Task: estimate the r2SCANh result for rhombohedral Y<sub>3</sub>AlO<sub>6</sub> in No. 148.
Answer: unit cell volume (hexagonal axes) 778.2 Å³ and number of formula units Z 6

Q: What does PET-OMat-S (machine-learned potential) give for rhombohedral Zr<sub>2</sub>ZnN in No. 166?
A: The cell volume V (hexagonal axes, Z = 3) is 195.2 Å³.

Task: estimate the MACE-MPA-0 (machine-learned potential) result for trigonal NbSi<sub>3</sub>C<sub>2</sub>Ge<sub>2</sub> in No. 156.
Answer: volume of the conventional unit cell 115.8 Å³ and number of formula units Z 1

Q: What does r2SCANh give for cubic PdSi<sub>26</sub>C<sub>27</sub> in No. 216?
A: The cell volume V (216 atoms) is 2244 Å³ and the volume per atom is 10.39 Å³.

Task: estimate the PBE result for CsNbTe3 in P63mc.
Answer: unit-cell volume (10 atoms) 381.4 Å³

Q: What does r2SCAN give for rhombohedral Ti<sub>15</sub>WS<sub>32</sub> in No. 166?
A: The conventional cell volume (hexagonal axes) is 2827 Å³ and the number of formula units Z is 3.

Q: What does HSE06+D3 give for monoclinic AuAsS<sub>2</sub> in No. 6?
A: The volume of the conventional unit cell (Z = 1) is 99.27 Å³ and the volume per atom is 24.82 Å³.

Task: estimate the MACE-MPA-0 (machine-learned potential) result for rhombohedral In<sub>2</sub>AlGaO<sub>6</sub> in No. 146.
Answer: cell volume (hexagonal axes) 329.8 Å³ and number of formula units Z 3